crystal; space group; theory; result
Ti9GeS16; P-3m1, no. 164; r2SCAN meta-GGA; "largest atomic moment 0.54 μB; magnetisation 0.09 T; size of the spin polarisation at Fermi level 74 %; lead of parallel spins over the best other order 10 meV per magnetic atom"
CuFeB2O6; R-3, no. 148; r²SCANh; "largest atomic moment 4.01 μB; magnetisation 0.41 T; lead of parallel spins over the best other order -138 meV per magnetic atom"